DFT results

Crystal, Space group, Case, measured, Functional, Remark, Result
rock-salt GeSe, -, -, -, r2SCAN, -, wavelength (dip in reflectance) 420 nm; reflectance (dip in reflectance) 66 %
NiPSe, "Pmn21, #31", -, -, r2SCAN, -, mean interband ε2 from 800 to 2500 nm 23
zinc-blende CdSe, -, -, "CdSe (F-43m): Young's modulus 53 GPa (film, on GaSb (211)B substrate, nanoindentation); CdSe (P63mc): shear modulus 15.3 GPa", PBEsol, -, shear modulus 15 GPa; Young's modulus 42 GPa
MgAg5Ga6, "C2/m, #12", -, -, r2SCAN, -, permittivity at 633 nm (ε1) -27; permittivity at 633 nm (ε2) 16
Ni5GaB2, "Immm, #71", -, -, r2SCAN, -, states at the Fermi level per eV per atom of its element (Ni 3d) 0.44; states at the Fermi level per eV per atom of its element (Ga 4s) 0.046; states at the Fermi level per eV per atom of its element (Ga 4p) 0.34; states at the Fermi level per eV per atom of its element (B 2p) 0.23
Ca2LaSnSi, Cmcm, no spin, -, r²SCAN+rVV10, -, volume 28.1 Å³/atom
Bi2CuO4, P4/ncc, "O migration by the vacancy mechanism, charge: -2, path: the easiest that leads in all three directions", -, r²SCAN on a learned potential's paths, -, migration barrier in all three directions 0.68 eV
EuClF, "P4/nmm, #129", -, -, r²SCAN+U, -, mean spins with what they induce (Eu) 6.99 μB
(11-20)-oriented TaWMo4Al2 surface, "R-3m, #166", 11.1 Å thick film, -, PBEsol, doubtful, density of states within about 0.2 eV of the Fermi level 0.959 states/eV per atom
Rb2CuBr4, "P4/mmm, #123", -, -, r²SCAN+rVV10, -, net magnetic moment 0.00 μB/atom
zinc-blende GaAs, -, Se-As pair (Se_As–As_Ga), -, r2SCAN, -, binding energy (positive if they attract) (As_Ga(0) + Se_As(+1) → As_Ga–Se_As(+1)) 0.54 eV
2H-WSe2, -, H replacing Se, -, r²SCAN+rVV10 with HSE06 band edges, -, transition level above valence band (+1/0) 0.44 eV; transition level below conduction band (+1/0) 1.06 eV; transition level above valence band (0/-1) 1.01 eV; transition level below conduction band (0/-1) 0.49 eV
BaUS3, "Imma, #74", -, -, r²SCAN+rVV10, -, nearest neighbours (U–S) 2.68 Å; nearest neighbours (Ba–S) 3.14 Å
Ti2VC2N, C2/m, -, -, PBEsol+DMFT, -, largest lasting moment of a d shell in the paramagnet 0.257 μB; largest instantaneous moment of a d shell 1.754 μB; mass enhancement of the quasiparticles 1.248
Pd8SnP2, C2/m, -, -, r2SCAN, -, theoretical band gap with spin-orbit coupling 0.00 eV
WPt8Zn2, "C2/m, #12", -, -, r2SCAN, -, states at Fermi level with spin-orbit coupling 0.60 per eV per atom; cohesive energy with spin-orbit coupling 5.02 eV/atom